Simulation summary

formula, symmetry, case, theory, remark, result
Tl2RuCl6, I4/mmm, -, r2SCAN+rVV10, -, gap slope with pressure -42.7 meV/GPa; calculated gap slope with log volume 1.06 eV; calculated least direct gap slope with log volume 0.85 eV; log moment slope with log volume 0.25; hydrostatic bulk modulus 24.8 GPa
Ca2AgFeO3Se, P4/nmm, -, r2SCAN, -, Neel temperature 445 K; mean field temperature 1030 K; Curie Weiss temperature -1030 K; magnon bandwidth 113 meV; fastest magnon speed 47 km/s
Br9Mn2NaRb3, P-3m1, -, r2SCAN, -, mean field temperature 481 K; Curie Weiss temperature 481 K; magnon bandwidth 93 meV
O24Pb8Ti3Zr5, Pm, -, HSE06, -, calculated band gap 3.62 eV
Ga0.111In0.889Sb, F-43m, random solid solution, r2SCAN+rVV10, -, volume 33.9 Å³ per atom
Mn2O6Ti, P-31m, at 300 K, r2SCAN+U, -, lattice thermal conductivity within one 100 nm grain (a) 10 W/(m K); lattice thermal conductivity within one 100 nm grain (b) 10 W/(m K); lattice thermal conductivity within one 100 nm grain (c) 9.3 W/(m K)
Ag2Ba3Pd4, C2/m, -, r2SCAN, -, permittivity at 633 nm (ε1) 3.1; permittivity at 633 nm (ε2) 12
Ba3InLaSe6, R-3c, at 600 K, r2SCAN+rVV10, -, cubic forces at classical thermal displacements percent of harmonic 27; four phonon percent of heat carrying phonons scattering 10; tunnelling percent of conductivity 32
N4ScZr3, Pm-3m, -, r2SCAN, -, resistivity at 300 K of a square wire 8 nm wide in r2SCAN 20.2 μΩ cm
GaIr2LaSn, P4/nmm, -, r2SCAN, -, permittivity at 633 nm (ε1) 2.1; permittivity at 633 nm (ε2) 20
BaO6SrVY, I-4, -, r2SCAN, doubtful, mean electron mass 1.14 electron masses
CaGeIrO6, P-31c, -, r2SCAN, -, rms displacement along one axis at 0 K (Ca) 0.048 Å; rms displacement along one axis at 0 K (Ge) 0.035 Å; rms displacement along one axis at 0 K (Ir) 0.027 Å; rms displacement along one axis at 0 K (O) 0.054 Å
N3Ta2V2, Fmmm, -, PBEsol+DMFT, -, largest lasting moment of a d shell in the paramagnet 0.508 μB; largest instantaneous moment of a d shell 1.852 μB; mass enhancement of the quasiparticles 1.503
BaMn4Sb12, Im-3, -, r2SCAN+rVV10, -, "sizes of spin moments (with spin-orbit coupling, Mn) 3.62 μB"
Be2Te3Zn, Cc, "neutral Be monovacancy (site 2 of 2), 36-atom cell, from the pure elements", PBEsol, doubtful, defect formation energy 2.07 eV
Na5HCl4, I4/mmm, "(100) surface, 3.9 Å film", PBEsol, -, surface ionization energy 5.36 eV